Ba3ZnP2O (P4/mmm, No. 123), at 1.5 GPa by PBEsol (remark: doubtful: the gap is so narrow that the bands may be inverted) → conduction-band effective mass 0.40 m_e
CClN (I4mm, No. 107), at 3 GPa by HSE06+D3 (remark: doubtful: two programs disagree under rVV10) → conduction-band effective mass 1.06 m_e